DFT results

compound, space group, case, functional, remark, average electron effective mass [mₑ]
rock-salt CsF, Fm-3m, -, TASK, -, 0.60
Cu2ZnGeTe4, I-4, -, HSE06 + spin-orbit coupling, -, 0.27
SrN3I, P2_1/m, -, vdW-DF-cx, doubtful, 1.68
Na2Mn2OSe2, I4/mmm, -, r²SCAN, -, 1.30
Cs2PbF6, Fm-3m, lattice fixed to that of Cs2SnF6, HSE06, -, 1.03
InGa2P2As, P1, -, r²SCAN, -, 0.09
BaEu(CN2)Br2, Cm, -, r²SCAN, -, 0.50
LiH6I, Immm, -, r²SCAN+rVV10, -, 0.96
Fr2RbGdF6, Fm-3m, -, r²SCAN, -, 0.43
Mg7Se5Te2, R3m, "ε_[11-20] = +2%, uniaxial", r²SCAN, -, 0.22
CaCdOS, P6_3mc, "ε_[0001] = +0.5%, uniaxial", r²SCAN, -, 0.29
SrCaTi2N4, P4mm, -, GGA-PBEsol, doubtful, 0.22
C5H5NO3S, P21/c, at 1.5 GPa, PBEsol+D3, -, 2.05
Cd3BeS2Te2, Pmm2, -, r²SCAN, -, 0.15
KSn, I41/acd, -, r²SCAN, -, 0.52
LiYOS, P4/nmm, -, mTASK, -, 0.49
zinc-blende BePo, F-43m, -, r²SCAN, -, 0.36
CsYP2Se5S2, C2, -, r²SCAN+rVV10, -, 0.47
Ba2ZrPdO6, Fm-3m, -, HSE06, doubtful, 0.39
NaLiC2N2, Pmc2_1, -, LDA, doubtful, 5.49
MgCl2, -, ultrathin sheet, HSE06, -, 0.40
CsCl-type RbF, -, -, r²SCAN, -, 0.44
C15H17N3O4, P-1, -, r²SCAN+rVV10, -, 12.00
ThV2O7·2H2O, P-1, -, r²SCAN, -, 6.80
KAlSi, P-6m2, -, r²SCAN, -, 0.32
Rb2SnTe3, P-1, -, r²SCAN+rVV10, -, 1.30
Cs3UCl6, P2_1/c, -, r²SCAN+U, -, 0.66
Cd(CH4N2S)2(SCN)2·2H2O, P-1, -, r²SCAN+rVV10, -, 1.90
Na3SmBr6, R-3, -, r²SCAN+rVV10, -, 4.50
CaSb2F8, C2/m, -, r²SCAN+rVV10, -, 0.82
AuCuBi2O2S2, P-4m2, lattice fixed to that of AgCuBi2O2S2, rev-vdW-DF2, doubtful: the gap is so narrow that the bands may be inverted, 0.24
C12H11N5O, P21, -, r²SCAN+rVV10, -, 19.00